r2SCAN+U+rVV10 gives Co(H2PO2)Cl·H2O (Pbca) a rigidity modulus of 11 GPa and a Young modulus of 28 GPa.
r2SCAN+U predicts that HfVO4 (C2/m) has a rigidity modulus of 53.1 GPa, a Young modulus of 143 GPa, a Poisson's ratio σ of 0.34, a theoretical density of 6.25 g cm⁻³, a hydrostatic bulk modulus of 147 GPa and a Ranganathan–Ostoja-Starzewski anisotropy index of 1.4.
DFT (r2SCAN) predicts that tetragonal ordered CuIn₀.₅Ga₀.₅S₂ (I-4) has a rigidity modulus of 32.3 GPa, a Young modulus of 85.2 GPa, a Poisson's ratio σ of 0.32, a theoretical density of 4.59 g cm⁻³, a hydrostatic bulk modulus of 79.1 GPa and a Ranganathan–Ostoja-Starzewski anisotropy index of 0.90.
DFT (r2SCAN) gives tetragonal ordered SrIr₂Sn₀.₅Ge₁.₅ (P-4m2) a rigidity modulus of 47.0 GPa, a Young modulus of 126 GPa, a Poisson's ratio σ of 0.34, a theoretical density of 10.9 g cm⁻³, a hydrostatic bulk modulus of 132 GPa and a Ranganathan–Ostoja-Starzewski anisotropy index of 0.21.
DFT (r2SCAN) gives tetragonal ErCu₂Ga₂ (I4/mmm) a rigidity modulus of 35 GPa and a Young modulus of 95 GPa.
r2SCAN+rVV10 gives orthorhombic Sr₅P₄ (Cmce) a rigidity modulus of 28.8 GPa, a Young modulus of 71.9 GPa, a Poisson's ratio σ of 0.25, a theoretical density of 3.76 g cm⁻³, a hydrostatic bulk modulus of 47.3 GPa and a Ranganathan–Ostoja-Starzewski anisotropy index of 0.46.
DFT (r2SCAN) predicts that trigonal Rh₂AgB (P-3m1) has a rigidity modulus of 33.8 GPa, a Young modulus of 94.6 GPa, a Poisson's ratio σ of 0.40, a theoretical density of 10.2 g cm⁻³, a hydrostatic bulk modulus of 146 GPa and a Ranganathan–Ostoja-Starzewski anisotropy index of 1.2.
DFT (r2SCAN) predicts that Pt2Al (Pnma) has a rigidity modulus of 64.6 GPa, a Young modulus of 177 GPa, a Poisson's ratio σ of 0.37, a theoretical density of 15.8 g cm⁻³, a hydrostatic bulk modulus of 224 GPa and a Ranganathan–Ostoja-Starzewski anisotropy index of 0.29.